{"compound": "Ag2PdPt5", "space_group": "Amm2", "method": "GGA-PBEsol", "bulk modulus [GPa]": 224}
{"compound": "BiGa2OF7", "space_group": "Imm2", "method": "r²SCAN", "bulk modulus [GPa]": 68}
{"compound": "V5S8", "space_group": "P312", "method": "r2SCAN+rVV10", "bulk modulus [GPa]": 68}
{"compound": "fluorite-type PtAl2", "method": "r²SCAN", "bulk modulus [GPa]": 143}
{"compound": "Ba2Pd3Cu", "space_group": "R-3m", "method": "r²SCAN", "bulk modulus [GPa]": 73}
{"compound": "Tm2Co3Si5", "space_group": "C2/c", "method": "r²SCAN", "bulk modulus [GPa]": 155}
{"compound": "BaCaSnSb2", "space_group": "Cmc21", "method": "r2SCAN+rVV10", "bulk modulus [GPa]": 32}
{"compound": "Sc2SiS", "space_group": "I41/amd", "method": "r²SCAN", "bulk modulus [GPa]": 89}
{"compound": "Sc2Co3Ni", "space_group": "R-3m", "method": "r²SCAN", "bulk modulus [GPa]": 141}
{"compound": "Sc4PdAl12", "space_group": "Im-3m", "method": "r²SCAN", "bulk modulus [GPa]": 97}
{"compound": "Li3TaO4", "space_group": "P2/c", "method": "r²SCAN", "bulk modulus [GPa]": 101}
{"compound": "Ni", "method": "r²SCAN", "bulk modulus [GPa]": 214, "measured": "bulk modulus = 176 GPa (fcc, commercial purity)"}
{"compound": "Ca6ZrSe8", "space_group": "Fm-3m", "method": "r2SCAN+rVV10", "bulk modulus [GPa]": 48}
{"compound": "MgInAlO4", "space_group": "R3m", "method": "MACE-MPA-0 (machine-learned potential)", "bulk modulus [GPa]": 154}
{"compound": "PbCd2Cl6", "space_group": "P-31m", "method": "r2SCAN+rVV10", "bulk modulus [GPa]": 40}
{"compound": "HgZnCd2SSe3", "space_group": "Cm", "method": "SevenNet-0 (machine-learned potential)", "bulk modulus [GPa]": 47}
{"compound": "Y4Ni3Ge", "space_group": "Pm", "method": "r²SCAN", "bulk modulus [GPa]": 81}
{"compound": "NiPtPb2", "space_group": "P-3m1", "method": "GGA-PBEsol", "bulk modulus [GPa]": 109}
{"compound": "V4PbC2As", "space_group": "P-6m2", "system": "on the lattice of V4GaC2As", "method": "GGA-PBEsol", "bulk modulus [GPa]": 270}
{"compound": "AsP5", "space_group": "Cm", "method": "PET-MAD-S 1.6+D3(BJ) (machine-learned potential)", "bulk modulus [GPa]": 24}
{"compound": "La4ThPo5", "space_group": "I4/m", "method": "r²SCAN", "bulk modulus [GPa]": 56}
{"compound": "Fe2RuRhPt2", "space_group": "P4mm", "system": "1 + 1 superlattice", "method": "PET-OMat-S (machine-learned potential)", "remark": "not the ground state", "bulk modulus [GPa]": 198}
{"compound": "AcNiRuO6", "space_group": "P312", "method": "r2SCAN+U", "bulk modulus [GPa]": 149}
{"compound": "TaMoSe4", "space_group": "P-6m2", "method": "r2SCAN+rVV10", "bulk modulus [GPa]": 49}